Calculated properties

## ordered Bi₂Te₁.₅Se₁.₅ [Cm]
HSE06 + SOC results
intrinsic Seebeck coefficient at room temperature with DOS scattering: -294 μV/K
intrinsic Seebeck coefficient at 600 K with DOS scattering: -196 μV/K
intrinsic Seebeck coefficient at 900 K with DOS scattering: -152 μV/K

## Cu₂MgSiTeSe₃ [Cm]
r2SCAN + SOC results
remark: The undoped crystal's own electrons and holes change the coefficient by 10 μV/K or more up to 10¹⁸ per cm³ at 900 K, and the second set's often at heavier doping and lower temperature too. Those values hang on the gap, and on giving electrons and holes the same relaxation time. r2SCAN usually makes a gap too narrow. HSE06 gives these bands a gap of 1.70 eV
intrinsic Seebeck coefficient at 600 K with DOS scattering: -898 μV/K
intrinsic Seebeck coefficient at 900 K with DOS scattering: -589 μV/K

## Cu₂CdSnTe₃S [Cm]
HSE06 + SOC results
intrinsic Seebeck coefficient at room temperature with DOS scattering: -740 μV/K
intrinsic Seebeck coefficient at 600 K with DOS scattering: -464 μV/K
intrinsic Seebeck coefficient at 900 K with DOS scattering: -335 μV/K

## SrYCuTe2Se [Cmcm]
r2SCAN + SOC results
remark: The undoped crystal's own electrons and holes change the coefficient by 10 μV/K or more up to 10¹⁸ per cm³ at 900 K, and the second set's often at heavier doping and lower temperature too. Those values hang on the gap, and on giving electrons and holes the same relaxation time. r2SCAN usually makes a gap too narrow. HSE06 gives these bands a gap of 1.10 eV
intrinsic Seebeck coefficient at 600 K with DOS scattering: -137 μV/K
intrinsic Seebeck coefficient at 900 K with DOS scattering: -179 μV/K

## BaPd₂Se₄ [P2₁/m]
r2SCAN + SOC results
remark: The undoped crystal's own electrons and holes change the coefficient by 10 μV/K or more up to 10¹⁸ per cm³ at 600 K and up to 10¹⁹ at 900 K, and the second set's often at heavier doping and lower temperature too. Those values, of which some even have their sign reversed, hang on the gap, and on giving electrons and holes the same relaxation time. r2SCAN usually makes a gap too narrow. HSE06 gives these bands a gap of 1.09 eV
intrinsic Seebeck coefficient at 600 K with DOS scattering: -556 μV/K
intrinsic Seebeck coefficient at 900 K with DOS scattering: -400 μV/K

## anti-Ruddlesden–Popper Ba4As2O [I4/mmm]
r2SCAN + SOC results
remark: The undoped crystal's own electrons and holes change the coefficient by 10 μV/K or more up to 10¹⁸ per cm³ at 900 K, and the second set's often at heavier doping and lower temperature too. Those values hang on the gap, and on giving electrons and holes the same relaxation time. r2SCAN usually makes a gap too narrow. HSE06 gives these bands a gap of 1.13 eV
intrinsic Seebeck coefficient at 600 K with DOS scattering: -542 μV/K
intrinsic Seebeck coefficient at 900 K with DOS scattering: -443 μV/K

## Sr4Bi2S [Cmce]
HSE06 + SOC results
intrinsic Seebeck coefficient at room temperature with DOS scattering: -965 μV/K
intrinsic Seebeck coefficient at 600 K with DOS scattering: -527 μV/K
intrinsic Seebeck coefficient at 900 K with DOS scattering: -357 μV/K

## ordered In₀.₇₅Al₀.₂₅Sb [I4̄2m]
HSE06 + SOC results
intrinsic Seebeck coefficient at 600 K with DOS scattering: -524 μV/K
intrinsic Seebeck coefficient at 900 K with DOS scattering: -346 μV/K

## AsTeS2 [P1]
HSE06 + SOC results
intrinsic Seebeck coefficient at 900 K with DOS scattering: -634 μV/K

## Sr2CaAl2As4 [C2/m]
HSE06 + SOC results
intrinsic Seebeck coefficient at 600 K with DOS scattering: -551 μV/K
intrinsic Seebeck coefficient at 900 K with DOS scattering: -384 μV/K

## Rb2SiAs2 [Ibam]
r2SCAN + SOC results
intrinsic Seebeck coefficient at 900 K with DOS scattering: 121 μV/K

## antifluorite dicalcium stannide
HSE06 + SOC results
intrinsic Seebeck coefficient at 600 K with DOS scattering: -784 μV/K
intrinsic Seebeck coefficient at 900 K with DOS scattering: -526 μV/K

## Ba₄AgSb₃O₁₂ [Im3̄m]
r2SCAN + SOC results
remark: The undoped crystal's own electrons and holes change the coefficient by 10 μV/K or more up to 10¹⁹ per cm³ at 600 K and up to 10²⁰ at 900 K, and the second set's often at heavier doping and lower temperature too. Those values, of which some even have their sign reversed, hang on the gap, and on giving electrons and holes the same relaxation time. r2SCAN usually makes a gap too narrow. HSE06 gives these bands a gap of 1.23 eV
intrinsic Seebeck coefficient at room temperature with DOS scattering: -674 μV/K
intrinsic Seebeck coefficient at 600 K with DOS scattering: -344 μV/K
intrinsic Seebeck coefficient at 900 K with DOS scattering: -235 μV/K

## Ag₂HgGeSeS₃ [Cm]
r2SCAN + SOC results
remark: The undoped crystal's own electrons and holes change the coefficient by 10 μV/K or more up to 10¹⁹ per cm³ at 600 K and up to 10²⁰ at 900 K, and the second set's often at heavier doping and lower temperature too. Those values, of which some even have their sign reversed, hang on the gap, and on giving electrons and holes the same relaxation time. r2SCAN usually makes a gap too narrow. HSE06 gives these bands a gap of 1.04 eV
intrinsic Seebeck coefficient at room temperature with DOS scattering: -657 μV/K
intrinsic Seebeck coefficient at 600 K with DOS scattering: -295 μV/K
intrinsic Seebeck coefficient at 900 K with DOS scattering: -184 μV/K

## SnGe₄Te₄Se [R3m]
r2SCAN + SOC results
remark: The undoped crystal's own electrons and holes change the coefficient by 10 μV/K or more up to 10¹⁸ per cm³ at 600 K and up to 10¹⁹ at 900 K, and the second set's often at heavier doping and lower temperature too. Those values hang on the gap, and on giving electrons and holes the same relaxation time. r2SCAN usually makes a gap too narrow. HSE06 gives these bands a gap of 0.61 eV
intrinsic Seebeck coefficient at room temperature with DOS scattering: -383 μV/K
intrinsic Seebeck coefficient at 600 K with DOS scattering: -146 μV/K
intrinsic Seebeck coefficient at 900 K with DOS scattering: -44 μV/K

## HfPdSi [Pnma]
r2SCAN + SOC results
remark: The undoped crystal's own electrons and holes change the coefficient by 10 μV/K or more up to 10²⁰ per cm³ at 300 K, up to 10²¹ at 600 K and up to 10²¹ at 900 K, and the second set's often at heavier doping and lower temperature too. Those values, of which some even have their sign reversed, hang on the overlap, and on giving electrons and holes the same relaxation time. HSE06 gives these bands no gap
intrinsic Seebeck coefficient at room temperature with DOS scattering: -18 μV/K
intrinsic Seebeck coefficient at 600 K with DOS scattering: -28 μV/K
intrinsic Seebeck coefficient at 900 K with DOS scattering: -26 μV/K

## AgP₃S₆ [P2/c]
r2SCAN + SOC results
intrinsic Seebeck coefficient at 900 K with DOS scattering: -208 μV/K

## TlAgS [Pnma]
HSE06 + SOC results
intrinsic Seebeck coefficient at 600 K with DOS scattering: -587 μV/K
intrinsic Seebeck coefficient at 900 K with DOS scattering: -433 μV/K

## SrCaMg₂Sn₂ [P3m1]
HSE06 + SOC results
intrinsic Seebeck coefficient at room temperature with DOS scattering: -15 μV/K
intrinsic Seebeck coefficient at 600 K with DOS scattering: -20 μV/K
intrinsic Seebeck coefficient at 900 K with DOS scattering: -23 μV/K

## arsenopyrite iron arsenic sulfide
r2SCAN + SOC results
remark: The undoped crystal's own electrons and holes change the coefficient by 10 μV/K or more up to 10¹⁸ per cm³ at 600 K and up to 10²⁰ at 900 K, and the second set's often at heavier doping and lower temperature too. Those values, of which some even have their sign reversed, hang on the gap, and on giving electrons and holes the same relaxation time. r2SCAN usually makes a gap too narrow
intrinsic Seebeck coefficient at 600 K with DOS scattering: -493 μV/K
intrinsic Seebeck coefficient at 900 K with DOS scattering: -347 μV/K

## spinel magnesium scandium selenide [Fd3̄m]
HSE06 + SOC results
intrinsic Seebeck coefficient at 900 K with DOS scattering: -736 μV/K

## YAgOTe [P4/nmm]
r2SCAN + SOC results
intrinsic Seebeck coefficient at 900 K with DOS scattering: 494 μV/K

## PbTi₂O₆ [C2/m]
r2SCAN + SOC results
remark: The undoped crystal's own electrons and holes change the coefficient by 10 μV/K or more up to 10¹⁸ per cm³ at 900 K, and the second set's often at heavier doping and lower temperature too. Those values hang on the gap, and on giving electrons and holes the same relaxation time. r2SCAN usually makes a gap too narrow. HSE06 gives these bands a gap of 2.24 eV
intrinsic Seebeck coefficient at 900 K with DOS scattering: -779 μV/K

## AgCu₂VSe₄ [P4̄2m]
r2SCAN + SOC results
remark: The undoped crystal's own electrons and holes change the coefficient by 10 μV/K or more up to 10¹⁹ per cm³ at 900 K, and the second set's often at heavier doping and lower temperature too. Those values hang on the gap, and on giving electrons and holes the same relaxation time. r2SCAN usually makes a gap too narrow. HSE06 gives these bands a gap of 1.59 eV
intrinsic Seebeck coefficient at 600 K with DOS scattering: 709 μV/K
intrinsic Seebeck coefficient at 900 K with DOS scattering: 495 μV/K

## rutile platinum dioxide [P4₂/mnm]
HSE06 + SOC results
intrinsic Seebeck coefficient at 600 K with DOS scattering: -636 μV/K
intrinsic Seebeck coefficient at 900 K with DOS scattering: -438 μV/K

## Hg₂BeTe₃ [Cmc2₁]
HSE06 + SOC results
intrinsic Seebeck coefficient at 600 K with DOS scattering: -780 μV/K
intrinsic Seebeck coefficient at 900 K with DOS scattering: -525 μV/K

## stannite Cu₂ZnGeTe₄
HSE06 + SOC results
intrinsic Seebeck coefficient at room temperature with DOS scattering: -201 μV/K
intrinsic Seebeck coefficient at 600 K with DOS scattering: -140 μV/K
intrinsic Seebeck coefficient at 900 K with DOS scattering: -103 μV/K